First-principles data

formula	method	result
AlAs(110) covered by HfN(100)	r²SCAN+rVV10	shortest film–substrate distance 2.66 angstrom; interface dipole potential -2.79 eV
CoSb3(110) covered by SiC(110) [F-43m]	r²SCAN+rVV10	shortest film–substrate distance 1.98 angstrom
PoO2(111) covered by Mo3Ga(111)	r²SCAN+rVV10	shortest film–substrate distance 1.95 angstrom
BaSiN2(010) covered by MoN(10-11)	r²SCAN+rVV10	shortest film–substrate distance 2.41 angstrom; interface dipole potential 3.87 eV
Si(100) covered by CuCrO2(1-102)	r²SCAN+rVV10	shortest film–substrate distance 1.68 angstrom; interface dipole potential -0.93 eV
CoF2(101) covered by Ta2GaC(0001)	r²SCAN+rVV10	shortest film–substrate distance 2.13 angstrom; interface dipole potential -0.66 eV
Te(10-10) covered by PtTe(0001)	r²SCAN+rVV10	shortest film–substrate distance 3.31 angstrom; interface dipole potential 0.03 eV
MgAl2O4(100) covered by AgGaS2(101)	r²SCAN+rVV10	shortest film–substrate distance 1.83 angstrom
LaNbO4(110) covered by Ti2AlC(0001)	r²SCAN+rVV10	shortest film–substrate distance 1.98 angstrom; interface dipole potential 3.66 eV
ZrSe3(001) covered by tetragonal YSi2(001)	r²SCAN+rVV10	shortest film–substrate distance 2.41 angstrom; interface dipole potential -0.40 eV
RbErS2(0001) covered by Co2MnGe(111)	r²SCAN+rVV10	shortest film–substrate distance 3.73 angstrom; interface dipole potential 3.44 eV
monoclinic ZrO2(11-1) covered by TiAl3(101)	r²SCAN+rVV10	shortest film–substrate distance 1.82 angstrom; interface dipole potential 0.652 eV
hexagonal ZnS(10-10) [4H polytype] covered by cubic La(111)	r²SCAN+rVV10	shortest film–substrate distance 2.93 angstrom; interface dipole potential -0.72 eV
Cu2O(110) covered by KCl(110)	r²SCAN+rVV10	shortest film–substrate distance 2.15 angstrom; interface dipole potential -1.67 eV
cubic C(100) covered by RbGeI3(100)	r²SCAN+rVV10	shortest film–substrate distance 1.88 angstrom
CaMg2N2(0001) covered by Ta(111)	r²SCAN+rVV10	shortest film–substrate distance 1.99 angstrom; interface dipole potential 2.44 eV
zinc-blende BN(110) covered by PtCoO2(01-12)	r²SCAN+rVV10	shortest film–substrate distance 1.44 angstrom; interface dipole potential -0.63 eV
NaRhO2(0001) covered by Ni3Sn4(100)	r²SCAN+rVV10	shortest film–substrate distance 1.91 angstrom
Fm-3m NiSi2(111) on P63/mmc BN(0001)	r²SCAN+rVV10	shortest film–substrate distance 3.49 angstrom; interface dipole potential 0.453 eV
polar orthorhombic ZrO2(110) covered by Nb5Ge3(110)	r²SCAN+rVV10	shortest film–substrate distance 2.01 angstrom; interface dipole potential 1.36 eV
PbBr2(001) covered by NiSi(111)	r²SCAN+rVV10	shortest film–substrate distance 2.33 angstrom; interface dipole potential 0.19 eV
P21/c Pd7Se2(001) on Fd-3m MgAl2O4(110)	r²SCAN+rVV10	shortest film–substrate distance 2.09 angstrom; interface dipole potential 0.355 eV
GeAsSe(001) covered by Sb(0001)	r²SCAN+rVV10	shortest film–substrate distance 3.48 angstrom; interface dipole potential -0.09 eV
SiO2(110) [I-42d] covered by CdF2(111)	r²SCAN+rVV10	shortest film–substrate distance 1.62 angstrom
Sr2GeSe4(100) covered by Au(111)	r²SCAN+rVV10	shortest film–substrate distance 2.68 angstrom; interface dipole potential 1.73 eV
CoAsS(010) covered by ZrRu(111)	r²SCAN+rVV10	shortest film–substrate distance 2.22 angstrom; interface dipole potential -1.09 eV
CeO2(110) covered by Al(110), lattice match 3	r²SCAN+rVV10	shortest film–substrate distance 1.80 angstrom; interface dipole potential 0.654 eV
SnSe(100) [Pnma] covered by TiSi(001)	r²SCAN+rVV10	shortest film–substrate distance 2.37 angstrom; interface dipole potential 0.375 eV
GeAsSe(001) covered by LaZn(100)	r²SCAN+rVV10	shortest film–substrate distance 2.81 angstrom; interface dipole potential -1.82 eV
Pm-3m ScPd3(110) on P6322 CaTa4O11(11-20)	r²SCAN+rVV10	shortest film–substrate distance 2.01 angstrom; interface dipole potential -1.60 eV
Pm-3m LaCd(100) on R-3m CuCrO2(1-102)	r²SCAN+rVV10	shortest film–substrate distance 2.33 angstrom; interface dipole potential -0.66 eV
Ta3N5(001) covered by Ru2Si(001)	r²SCAN+rVV10	shortest film–substrate distance 2.00 angstrom; interface dipole potential 1.31 eV